Calculations on antisite Ge on the Hg sublattice in Hg2GeO4 (Fddd, #70) (in equilibrium with the phases into which the crystal would decompose) with r2SCAN+rVV10 with HSE06 band edges (remark: further charges may be stable) yield a defect formation energy ΔH_D,q (q = 0, E_F = E_V) of 2.81 eV.

Calculations on Sb replacing Te in CsAg5Te3 (P4_2/mnm, #136) (site 8i at 0.18 0.61 0, in the growth that favours it most) with r2SCAN+rVV10 with HSE06 band edges yield a defect formation energy ΔH_D,q (q = 0, E_F = E_V) of 0.81 eV and a defect formation energy ΔH_D,q (q = -1, E_F = E_V) of 0.83 eV.

Calculations on Ni replacing W in WMoS4 (Amm2, #38) (in the growth that favours it most) with r2SCAN+rVV10 with HSE06 band edges yield a defect formation energy ΔH_D,q (q = +2, E_F = E_V) of 3.34 eV, a defect formation energy ΔH_D,q (q = +1, E_F = E_V) of 2.92 eV, a defect formation energy ΔH_D,q (q = 0, E_F = E_V) of 3.02 eV, a defect formation energy ΔH_D,q (q = -1, E_F = E_V) of 3.59 eV, a defect formation energy ΔH_D,q (q = -2, E_F = E_V) of 4.70 eV and a defect formation energy ΔH_D,q (q = -3, E_F = E_V) of 6.30 eV.

Calculations on O at a substitutional site in trigonal Se (P3_121, #152) (in the growth that favours it most) with r2SCAN+rVV10 with HSE06 band edges yield a defect formation energy ΔH_D,q (q = 0, E_F = E_V) of 1.01 eV, a defect formation energy ΔH_D,q (q = -1, E_F = E_V) of 2.03 eV and a defect formation energy ΔH_D,q (q = -2, E_F = E_V) of 3.30 eV.

Calculations on Mg on In's site in AgIn2AsS2 (I-4m2) (in the growth that favours it most) with r2SCAN+rVV10 with HSE06 band edges yield a defect formation energy ΔH_D,q (q = 0, E_F = E_V) of 1.69 eV and a defect formation energy ΔH_D,q (q = -1, E_F = E_V) of 1.75 eV.

With r2SCAN with HSE06 band edges, we obtain for Li replacing Zn in SrZnPF (P4/nmm, #129) (in the growth that favours it most) a defect formation energy ΔH_D,q (q = 0, E_F = E_V) of 0.39 eV and a defect formation energy ΔH_D,q (q = -1, E_F = E_V) of 0.44 eV.

Calculations on interstitial As in chalcopyrite CdSiAs2 (I-42d) (in the growth that favours it most) with r2SCAN with HSE06 band edges yield a defect formation energy ΔH_D,q (q = +3, E_F = E_V) of 2.44 eV, a defect formation energy ΔH_D,q (q = +2, E_F = E_V) of 2.21 eV, a defect formation energy ΔH_D,q (q = +1, E_F = E_V) of 2.06 eV, a defect formation energy ΔH_D,q (q = 0, E_F = E_V) of 2.89 eV, a defect formation energy ΔH_D,q (q = -1, E_F = E_V) of 3.93 eV and a defect formation energy ΔH_D,q (q = -2, E_F = E_V) of 6.29 eV.

With r2SCAN with HSE06 band edges, we obtain for Li replacing Hg in CuHg2InS4 (Pmn2_1, #31) (in the growth that favours it most) a defect formation energy ΔH_D,q (q = +1, E_F = E_V) of 1.13 eV, a defect formation energy ΔH_D,q (q = 0, E_F = E_V) of 0.77 eV and a defect formation energy ΔH_D,q (q = -1, E_F = E_V) of 0.80 eV.